Calculated properties

amorphous Si50Al37Ca13 oxynitride with 10% N / r2SCAN+rVV10 (remark: a learned potential made the glass) / volumetric mass density: 2.785 g/cm³ / elastic modulus (E): 107.766 GPa / average cation coordination number: 4.461 / average bond distance: 1.856 Å / energy of formation: -2.905 eV atom⁻¹